Computed values

formula & space group & theory & result \\
\hline
FrTiCl$_3$ (francium titanium chloride) & C2/m, no. 12 & r²SCAN+U+rVV10 & magnetic moment 0.00 μB/formula unit \\
MgLa$_2$VO$_6$ (magnesium lanthanum vanadium oxide) & R$\bar{3}$, no. 148 & HSE & magnetic moment 1.0 μB per formula unit \\